Computed values

Crystal	Space group	Case	Functional	Remark	Result
NaHfO(AsO$_{4}$)	#15	-	r2SCAN	-	V/N 13.4 A^3/atom
NiSb$_{2}$F$_{12}$	#2	-	r2SCAN+U+rVV10	-	E_above_hull 0.0 meV/atom; D$_{calc}$ 4.66 g/cc; spin-orbit-corrected formation energy per atom -2.438 eV/atom
In$_{6}$PSb$_{3}$As$_{2}$	#5	-	PET-MAD-S 1.6 (machine-learned potential)	-	bulk modulus K 50 GPa
InAl3Sb4	I-42m	-	LDA	-	calculated bandgap 0.79 eV
TiRh$_{2}$Al	#123	-	HSE06	-	V/N 14.0 A^3/atom
WC-type ZrSe	#187	-	LDA	-	V/N 19.0 A^3/atom
Mg$_{4}$Zr$_{5}$ (1 0 0)	#139	14.1 Å thick film	HSE12s	doubtful: it includes the strain energy of another functional's geometry	surface energy γ 1.55 J/m2
ZrNiCuZn	#216	keeping the TiNiCuZn lattice	HISS	-	magnetic moment per atom 0.09 Bohr magnetons per atom
Cs3RbPtTe	Pmc21	-	DD-r2SCANH with spin-orbit coupling	-	energy by which the lowest direct gap exceeds the band gap with the DD-r2SCANH functional 0.00 eV
YAgSSe	#4	pressure: 4 GPa	HSE06	-	distance from Y to its farthest first-shell neighbor 2.836 angstrom; volumetric strain -5.639 %
LiTlThCl$_{6}$	#163	-	HSE06	-	calculated bandgap 5.21 eV
NaBa$_{3}$Gd$_{3}$Si$_{6}$O$_{20}$	#40	155Gd Mössbauer spectrum	r2SCAN	-	mean isomer shift δ with respect to a source in SmPd$_{3}$ 0.55 mm/s